SCAN+rVV10 predicts that Pt3TeS5 (space group Cm) has a volume of the unit cell (Z = 2) of 358.2 Å³.

r2SCAN predicts that GdAcO3 (space group Pnma) has a volume of the unit cell (20 atoms) of 330.8 Å³.

MACE-MPA-0 (machine-learned potential) gives TaSbRh6 (space group P4/mmm) a volume of the unit cell of 120.6 Å³ and a number of atoms in the cell of 8.

PBEsol gives HfZr2SnO8 (space group Amm2) a volume of the unit cell (Z = 2) of 267.1 Å³.

PBEsol gives TaPtCu2 (space group Pmmn) a volume of the unit cell of 110.6 Å³ and a number of atoms in the cell of 8.

PBEsol predicts that LiNbOsPb (space group F-43m) has a volume of the unit cell (Z = 4) of 259.4 Å³ and a volume per atom of 16.21 Å³.

PW91 predicts that Ni7Si4 (space group P-6m2) has a volume of the unit cell of 127.9 Å³ and a number of formula units Z of 1.

LDA gives PbF4 (space group I4/mmm) a volume of the unit cell (Z = 2) of 137.8 Å³.